According to rSCAN, trigonal Mg3STe2 in No. 164 (+1% (10-10) biaxial strain) has a calculated lowest direct bandgap of 1.739 eV.
At the r2SCAN meta-GGA level, tetragonal Fe2Pd3Au in No. 123 shows a calculated E_gap with SO coupling of 0.00 eV.
At the GGA-PBEsol level, Sc2SeSF2 in P21/m (4 + 4 superlattice) shows a volume of 14 Å³ per atom.
At the r2SCAN meta-GGA level, B11 TiAg (remark: the magnetic order is undecided) shows a highest magnetic moment on any atom of 0.31 μ_B, a saturation magnetization of 0.00 T, an absolute value of the spin polarization at EF of 0.00 % and an energy change from FM to the most stable non-FM ordering of -1 meV per magnetic atom.
At the r2SCAN+rVV10 level, monoclinic Sr2AuAs2 in No. 12 shows a reflectivity at 450 nm of 41 %, a reflectivity at 550 nm of 38 %, a reflectivity at 633 nm of 39 % and a reflectivity at 650 nm of 39 %.
According to GGA-PBEsol, a neutral gallium vacancy (5-fold site) in tetragonal Y2Pt4InGa3 in No. 115 (30-atom host supercell) has a mean density of states in a window of roughly ±0.4 eV centred on EF of 0.482 states/eV per atom.
At the r2SCAN with HSE06 band edges level, a lanthanum-on-calcium substitution in triclinic CaSi2O5 in No. 2 (2i position, fractional coordinates 0.11, 0.53, 0.21) (remark: further charges may be stable) shows a number of unpaired electrons (q = +1) of 0.00 and a number of unpaired electrons (q = 0) of 1.
According to r2SCAN-L, tetragonal W3Si2 in No. 127 (-1% (001) biaxial strain) (remark: doubtful) has a mean density of states in a window of roughly ±0.2 eV centred on EF of 0.488 states/eV per atom.
At the r2SCAN with spin–orbit coupling level, holes in stannite-type Cu2ZnSiSe4 (remark: The undoped crystal's own electrons and holes change the coefficient by 10 μV/K or more up to 10¹⁸ per cm³ at 900 K, and the second set's often at heavier doping and lower temperature too. Those values hang on the gap, and on giving electrons and holes the same relaxation time. r2SCAN usually makes a gap too narrow. HSE06 gives these bands a gap of 1.50 eV) shows a (PF/τ)_max (300 K) of 14 ×10¹⁰ W/(m K² s), a (PF/τ)_max (600 K) of 46 ×10¹⁰ W/(m K² s) and a (PF/τ)_max (900 K) of 73 ×10¹⁰ W/(m K² s).
At the r2SCAN meta-GGA level, monoclinic Sc3ZrO in No. 8 shows a stiffness coefficient c46 of 0.6 GPa.
According to r2SCAN+rVV10 with HSE06 band edges, a selenium vacancy in orthorhombic Cd2ZnSe2S in No. 36 has an ε(0/+2) − Ev of 0.87 eV and an Ec − ε(0/+2) of 1.16 eV.
At the SevenNet-0 (machine-learned potential) level, tetragonal BaMgTiSe4 in No. 125 shows a lowest Γ-point phonon frequency excluding acoustic modes (imaginary reported as negative) of 30.90 1/cm.
According to r2SCAN+U, tetragonal Ba2MnNbO6 in No. 139 has a net spin moment of 0.0 μB/atom.
According to r2SCAN meta-GGA, Th2OsSi3 in Fmmm has a N(EF) with SOC of 0.53 per eV per atom.
At the r2SCAN+rVV10 level, monoclinic ZrTiS4 in No. 10 shows a stiffness coefficient c11 of 150 GPa, a stiffness coefficient c12 of 29.8 GPa, a stiffness coefficient c13 of 9.2 GPa, a stiffness coefficient c22 of 149 GPa, a stiffness coefficient c23 of 9.0 GPa and a stiffness coefficient c33 of 39.3 GPa.
According to r2SCAN with spin–orbit coupling, holes in monoclinic In6S7 in No. 11 (remark: The undoped crystal's own electrons and holes change the coefficient by 10 μV/K or more up to 10¹⁸ per cm³ at 600 K and up to 10¹⁹ at 900 K, and the second set's often at heavier doping and lower temperature too. Those values, of which some even have their sign reversed, hang on the gap, and on giving electrons and holes the same relaxation time. r2SCAN usually makes a gap too narrow. HSE06 gives these bands a gap of 0.81 eV) has a (PF/τ)_max (300 K) of 3.0 ×10¹⁰ W/(m K² s), a (PF/τ)_max (600 K) of 7.0 ×10¹⁰ W/(m K² s) and a (PF/τ)_max (900 K) of 9.9 ×10¹⁰ W/(m K² s).
At the phonons alone in r2SCAN, at 300 K level, tetragonal Sr2MgAl7 in No. 115 shows an electron mean free path λ at 300 K (r2SCAN, with any SOC correction) of 18.7 nm and a ρph(300 K) of 16.88 μΩ·cm.
According to r2SCAN meta-GGA, rhombohedral Hf2NbMn9 in No. 166 has a maximum local spin magnetic moment μ_spin within a sphere of 3.28 μ_B.
At the HSE06+D3(BJ) level, rhombohedral CS2 in No. 167 (pressurized to 2 GPa) shows a calculated lowest direct bandgap of 3.380 eV.
At the r2SCAN+rVV10 level, triclinic C24H16Cu4N30 in No. 2 shows an electron occupation of the 1s subshell per hydrogen atom of 0.6 and a band center ε_1s − E_VBM of occupied H states of -6.71 eV.
According to r2SCAN+rVV10 with HSE06 band edges, Pbam Y4C5(010) on P63/mmc BN(0001) (remark: this method failed a lab check: a barrier's change between two metals on one substrate) has an n-type barrier height of 2.06 eV and a p-type barrier height of 3.46 eV.
According to r2SCAN meta-GGA, La2MgZn3Ga4 in P-4m2 (remark: metallic, and in good metals electrons carry most of the heat) has a bulk modulus divided by modulus of rigidity of 1.65, a longitudinal elastic wave velocity (vl) of 4.53 km/s, a vt of 2.62 km/s, a Debye sound velocity vD of 2.91 km/s, a ΘD of 318 K and a κph,min of 0.73 W/(m·K).
At the r2SCAN meta-GGA level, trigonal Co2Zn2Ge in No. 164 shows a net spin moment of 0.0 μB/atom.
At the r2SCAN meta-GGA level, orthorhombic BaZnGa2Ge in No. 44 shows a perceptual lightness L* of 80, a CIE a* of -2, a colour coordinate b* of -4 and a colour coordinate C* (CIELAB) of 4.
According to r2SCAN+rVV10, tetragonal Sr2SbAs2 in No. 127 has an absolute value of eQV_zz/h at the antimony nucleus of 438 MHz, a highest Sb NQR frequency of 131 MHz, a zz component of the As electric-field-gradient tensor in its principal axis system of 21.9 ×10²¹ V/m², a η of the EFG at As of 0.11, an absolute value of eQV_zz/h at the arsenic nucleus of 165 MHz and a highest As NQR frequency of 82.5 MHz.
According to r2SCAN meta-GGA, the (001) facet of monoclinic Nb2P4O15 in No. 4 (outermost layer O, subsurface O, O, O and Nb, from the bulk band edges) has a conduction band minimum below the vacuum level of 4.7 eV.
According to WC, Zn4SeSTe2 in Aem2 has a volume of 25 Å³ per atom.
According to r2SCAN meta-GGA, V6MnFe5 in Immm has a shear modulus of 97.3 GPa, a Young's modulus of 226 GPa, a Poisson's ratio ν of 0.16, a D_calc of 6.87 g/cc, a modulus of hydrostatic compression of 112 GPa and a universal anisotropy index (5G_V/GR + KV/KR − 6) of 0.00.
At the r2SCAN meta-GGA level, the (110) surface of NaGe3P3 in Pmc21 (ending in P over Na) shows a surface energy per unit area of 0.8 J m⁻².
According to r2SCAN meta-GGA, the (130) facet of orthorhombic Nb4SiC2 in No. 63 has a surface energy per unit area of 1.9 J m⁻².
According to r2SCAN shifted to the HSE06 gap, LiAgPd2F6 in R3 has a refractive index for 589 nm light polarised normal to the c axis of 1.90 and a refractive index for 589 nm light polarised parallel to the c-axis of 1.94.
According to HSE06 hybrid DFT, N on B's site next to a vacancy of B in h-BN in P63/mmc (remark: N_B–v_B(+3) can rearrange into a lower defect; a lower state of N_B–v_B(+3) may be missing; N_B–v_B(+3) may not be converged; N_B(+2) may not be converged; v_B can rearrange into a lower defect) has an Eb ((N_{B}-V_{B})⁺³ from N_{B}⁺² + V_{B}⁰ + h⁺, positive = bound) of 3.98 eV.